ordered K$_{2}$LiAl$_{0.5}$Ga$_{0.5}$P$_{2}$ (space group I222)
functional: HSE
maximum first-shell bond length around gallium: 2.438 Å

Cu$_{6}$GaSb (copper gallium antimonide) (space group Pmm2), at p = 10 GPa
functional: r²SCAN
maximum first-shell bond length around gallium: 2.667 Å
(V − V$_{0}$)/V$_{0}$: -6.460 %